r2SCAN+rVV10 gives a PtSe2(0001)/VIr3(100) junction an ideal work of separation (W_sep) of 2.35 J m-2, a minimum interfacial distance of 2.35 Å and a ΔΦ (PtSe2 relative to VIr3) of -0.28 eV.